| Formula | Symmetry | System | Functional | net magnetic moment μ [Bohr magnetons per atom] |
|---|---|---|---|---|
| tetragonal Ni₂Zr₅Sb | #140 | - | r2SCAN | 0.00 |
| rhombohedral Mn₄HgS₂Te₃ | #160 | on the lattice of HgZn4S2Te3 | PBEsol | 1.85 |
| Y5In3 | Cmmm | - | r2SCAN | 0.00 |
| monoclinic Ga₂Ag₃Sc₄ | #12 | - | r2SCAN | 0.00 |